Task: estimate the r2SCAN+rVV10 result for Cs2CaCl4 in I4/mmm.
Answer: volume of the conventional unit cell (14 atoms) 487.1 Å³

Task: estimate the SevenNet-l3i5 (machine-learned potential) result for WSnO<sub>5</sub> in Amm2.
Answer: volume of the conventional unit cell (Z = 2) 204.3 Å³ and volume per atom 14.59 Å³

Task: estimate the r2SCAN result for BaCaAg2 in Pmma.
Answer: volume of the conventional unit cell (8 atoms) 253.6 Å³

Task: estimate the PET-MAD-S 1.6 (machine-learned potential) result for InZrF5 in Cm.
Answer: volume of the conventional unit cell 300.2 Å³ and number of formula units Z 2